## tetragonal ZrOTe (space group #129)
optB86b-vdW results
unit-cell volume: 118.6 Å³
number of atoms in the cell: 6
volume per atom: 19.77 Å³

## Tl3SrCl5 (space group Cm)
r2SCAN+rVV10 results
unit-cell volume: 519.5 Å³
number of atoms in the cell: 18

## cubic Ba2BiMgO6 (space group #225)
r2SCAN+rVV10 results
unit-cell volume (40 atoms): 574.0 Å³

## hexagonal Mn3Ni (space group #194)
DFT (r2SCAN) results
unit-cell volume: 103.8 Å³
number of formula units Z: 2
volume per atom: 12.97 Å³

## Dion–Jacobson RbCa2Nb3O10
DFT (PBE) results
unit-cell volume: 236.1 Å³
number of atoms in the cell: 16

## tetragonal PbH2 (space group #136)
DFT (r2SCAN) results
unit-cell volume (6 atoms): 96.09 Å³

## YZrZnCd (space group I4/mmm)
HSE12s results
unit-cell volume (16 atoms): 358.7 Å³

## orthorhombic Zr3BiN (space group #63)
PET-OMat-S (machine-learned potential) results
unit-cell volume: 387.0 Å³
number of atoms in the cell: 20

## tetragonal In3GaAs2Sb2 (space group #115)
DFT (PBE) results
unit-cell volume: 251.3 Å³
number of formula units Z: 1
volume per atom: 31.41 Å³

## LaAlGe (space group I41md)
DFT (PBE) results
unit-cell volume: 284.0 Å³
number of atoms in the cell: 12
volume per atom: 23.67 Å³

## cubic Sr2RuH6 (space group #225)
DFT (r2SCAN) results
unit-cell volume: 437.4 Å³
number of atoms in the cell: 36

## Zn2SeTe (space group R3m)
DFT (PBE) results
unit-cell volume (hexagonal axes): 318.5 Å³
number of formula units Z: 3

## tetragonal CuAlI4 (space group #112)
hybrid DFT (HSE06) results
unit-cell volume: 468.1 Å³
number of atoms in the cell: 12

## Y3Ru2Ge4 (space group C2/m)
DFT (r2SCAN) results
unit-cell volume (18 atoms): 355.8 Å³

## BaMgGa3 (space group F222)
HSEsol results
unit-cell volume: 460.9 Å³
number of formula units Z: 4

## trigonal CaCu2Se2 (space group #164)
DFT (r2SCAN) results
unit-cell volume (5 atoms): 97.56 Å³